Compound & Symmetry & System & Functional & Remark & Result \\
\hline
stibnite Sb2S3 & Pnma & holes & HSE06+SOC & - & (S²σ/τ)_max at T = 300 K 8.7 ×10¹⁰ W/(m K² s); (S²σ/τ)_max at T = 600 K 22 ×10¹⁰ W/(m K² s); (S²σ/τ)_max at T = 900 K 37 ×10¹⁰ W/(m K² s) \\
SnIn2S & #122 & conduction electrons & HSE06+SOC & - & maximum power factor divided by relaxation time at 900 K with a Seebeck coefficient magnitude of at least 100 μV/K 3.7 ×10¹⁰ W/(m K² s) \\
SnSr2S3 & #71 & conduction electrons & r²SCAN+SOC & - & (S²σ/τ)_max at T = 300 K 29 ×10¹⁰ W/(m K² s); (S²σ/τ)_max at T = 600 K 75 ×10¹⁰ W/(m K² s); (S²σ/τ)_max at T = 900 K 110 ×10¹⁰ W/(m K² s) \\
TeS & #1 & conduction electrons & r²SCAN+SOC & The undoped crystal's own electrons and holes change the coefficient by 10 μV/K or more up to 10¹⁸ per cm³ at 900 K, and the second set's often at heavier doping and lower temperature too. Those values hang on the gap, and on giving electrons and holes the same relaxation time. r2SCAN usually makes a gap too narrow. HSE06 gives these bands a gap of 1.33 eV & maximum power factor divided by relaxation time at 300 K with a Seebeck coefficient magnitude of at least 100 μV/K 3.2 ×10¹⁰ W/(m K² s); maximum power factor divided by relaxation time at 600 K with a Seebeck coefficient magnitude of at least 100 μV/K 18 ×10¹⁰ W/(m K² s) \\
InAgSe2 & #166 & mobile holes (h⁺) & r²SCAN+SOC & The undoped crystal's own electrons and holes change the coefficient by 10 μV/K or more up to 10²¹ per cm³ at 300 K, up to 10²¹ at 600 K and up to 10²¹ at 900 K, and the second set's often at heavier doping and lower temperature too. Those values hang on the overlap, and on giving electrons and holes the same relaxation time. r2SCAN can close a real gap. HSE06 gives these bands a gap of 0.15 eV & (S²σ/τ)_max at T = 300 K 46 ×10¹⁰ W/(m K² s); (S²σ/τ)_max at T = 600 K 100 ×10¹⁰ W/(m K² s); (S²σ/τ)_max at T = 900 K 120 ×10¹⁰ W/(m K² s) \\
YPO4 & #14 & mobile holes (h⁺) & HSE06+SOC & The holes are so heavy that they may hop rather than move in bands, which the calculation assumes & (S²σ/τ)_max at T = 300 K 11 ×10¹⁰ W/(m K² s); (S²σ/τ)_max at T = 600 K 15 ×10¹⁰ W/(m K² s); (S²σ/τ)_max at T = 900 K 15 ×10¹⁰ W/(m K² s) \\
Sr2OCN2 & #166 & mobile holes (h⁺) & HSE06+SOC & - & (S²σ/τ)_max at T = 300 K 17 ×10¹⁰ W/(m K² s); (S²σ/τ)_max at T = 600 K 36 ×10¹⁰ W/(m K² s); (S²σ/τ)_max at T = 900 K 42 ×10¹⁰ W/(m K² s) \\
Nb3CuO8 & #14 & conduction electrons & HSE06+SOC & - & (S²σ/τ)_max at T = 300 K 5.6 ×10¹⁰ W/(m K² s); (S²σ/τ)_max at T = 600 K 9.8 ×10¹⁰ W/(m K² s); (S²σ/τ)_max at T = 900 K 11 ×10¹⁰ W/(m K² s) \\
CdAg2I4 & #121 & mobile holes (h⁺) & HSE06+SOC & - & (S²σ/τ)_max at T = 300 K 7.4 ×10¹⁰ W/(m K² s); (S²σ/τ)_max at T = 600 K 21 ×10¹⁰ W/(m K² s); (S²σ/τ)_max at T = 900 K 36 ×10¹⁰ W/(m K² s) \\
BiTlS2 & #166 & conduction electrons & HSE06+SOC & - & maximum power factor divided by relaxation time at 300 K with a Seebeck coefficient magnitude of at least 100 μV/K 1.4 ×10¹⁰ W/(m K² s); maximum power factor divided by relaxation time at 600 K with a Seebeck coefficient magnitude of at least 100 μV/K 17 ×10¹⁰ W/(m K² s); maximum power factor divided by relaxation time at 900 K with a Seebeck coefficient magnitude of at least 100 μV/K 38 ×10¹⁰ W/(m K² s) \\
CuBi5S8 & #5 & conduction electrons & r²SCAN+SOC & The undoped crystal's own electrons and holes change the coefficient by 10 μV/K or more up to 10¹⁹ per cm³ at 300 K, up to 10²⁰ at 600 K and up to 10²⁰ at 900 K, and the second set's often at heavier doping and lower temperature too. Those values hang on the overlap, and on giving electrons and holes the same relaxation time. r2SCAN can close a real gap. HSE06 gives these bands a gap of 0.32 eV & (S²σ/τ)_max at T = 300 K 3.1 ×10¹⁰ W/(m K² s); (S²σ/τ)_max at T = 600 K 4.5 ×10¹⁰ W/(m K² s); (S²σ/τ)_max at T = 900 K 5.3 ×10¹⁰ W/(m K² s) \\
Ca3P3N7 & #13 & conduction electrons & r²SCAN+SOC & - & maximum power factor divided by relaxation time at 300 K with a Seebeck coefficient magnitude of at least 100 μV/K 9.3 ×10¹⁰ W/(m K² s) \\
MgB12C2 & Imma & holes & HSE06+SOC & - & maximum power factor divided by relaxation time at 300 K with a Seebeck coefficient magnitude of at least 100 μV/K 18 ×10¹⁰ W/(m K² s) \\
claudetite II (As2O3) & - & conduction electrons & r²SCAN+SOC & - & (S²σ/τ)_max at T = 300 K 12 ×10¹⁰ W/(m K² s); (S²σ/τ)_max at T = 600 K 28 ×10¹⁰ W/(m K² s); (S²σ/τ)_max at T = 900 K 39 ×10¹⁰ W/(m K² s) \\
SrBaGe & #62 & mobile holes (h⁺) & r²SCAN+SOC & The undoped crystal's own electrons and holes change the coefficient by 10 μV/K or more up to 10¹⁸ per cm³ at 300 K, up to 10¹⁹ at 600 K and up to 10²⁰ at 900 K, and the second set's often at heavier doping and lower temperature too. Those values, of which some even have their sign reversed, hang on the gap, and on giving electrons and holes the same relaxation time. r2SCAN usually makes a gap too narrow. HSE06 gives these bands a gap of 0.36 eV & (S²σ/τ)_max at T = 300 K 4.0 ×10¹⁰ W/(m K² s); (S²σ/τ)_max at T = 600 K 8.9 ×10¹⁰ W/(m K² s) \\
AgYSeS & #4 & mobile holes (h⁺) & HSE06+SOC & - & (S²σ/τ)_max at T = 300 K 2.9 ×10¹⁰ W/(m K² s); (S²σ/τ)_max at T = 600 K 11 ×10¹⁰ W/(m K² s); (S²σ/τ)_max at T = 900 K 26 ×10¹⁰ W/(m K² s) \\
CdMgGe2P4 & #82 & mobile holes (h⁺) & HSE06+SOC & - & (S²σ/τ)_max at T = 300 K 13 ×10¹⁰ W/(m K² s); (S²σ/τ)_max at T = 600 K 41 ×10¹⁰ W/(m K² s); (S²σ/τ)_max at T = 900 K 67 ×10¹⁰ W/(m K² s) \\
AgBaF5 & #2 & conduction electrons & HSE06+SOC & The electrons are so heavy that they may hop rather than move in bands, which the calculation assumes & (S²σ/τ)_max at T = 300 K 5.6 ×10¹⁰ W/(m K² s); (S²σ/τ)_max at T = 600 K 4.9 ×10¹⁰ W/(m K² s); (S²σ/τ)_max at T = 900 K 4.1 ×10¹⁰ W/(m K² s) \\
AgBO2 & #122 & conduction electrons & r²SCAN+SOC & - & (S²σ/τ)_max at T = 300 K 2.9 ×10¹⁰ W/(m K² s); (S²σ/τ)_max at T = 600 K 8.0 ×10¹⁰ W/(m K² s); (S²σ/τ)_max at T = 900 K 15 ×10¹⁰ W/(m K² s) \\
BeZnSe2 & #31 & mobile holes (h⁺) & HSE06+SOC & - & (S²σ/τ)_max at T = 300 K 4.1 ×10¹⁰ W/(m K² s); (S²σ/τ)_max at T = 600 K 14 ×10¹⁰ W/(m K² s); (S²σ/τ)_max at T = 900 K 26 ×10¹⁰ W/(m K² s) \\
PtNiBa2O6 & #164 & conduction electrons & HSE06+SOC & - & (S²σ/τ)_max at T = 300 K 15 ×10¹⁰ W/(m K² s); (S²σ/τ)_max at T = 600 K 27 ×10¹⁰ W/(m K² s); (S²σ/τ)_max at T = 900 K 33 ×10¹⁰ W/(m K² s) \\
Sn2Ba4O & #11 & mobile holes (h⁺) & HSE06+SOC & - & (S²σ/τ)_max at T = 300 K 2.8 ×10¹⁰ W/(m K² s); (S²σ/τ)_max at T = 600 K 4.5 ×10¹⁰ W/(m K² s); (S²σ/τ)_max at T = 900 K 4.6 ×10¹⁰ W/(m K² s) \\
Ga2Te2Se & #9 & conduction electrons & HSE06+SOC & - & maximum power factor divided by relaxation time at 300 K with a Seebeck coefficient magnitude of at least 100 μV/K 19 ×10¹⁰ W/(m K² s) \\
CaScO5As & #15 & mobile holes (h⁺) & r²SCAN+SOC & - & (S²σ/τ)_max at T = 300 K 31 ×10¹⁰ W/(m K² s); (S²σ/τ)_max at T = 600 K 42 ×10¹⁰ W/(m K² s); (S²σ/τ)_max at T = 900 K 47 ×10¹⁰ W/(m K² s) \\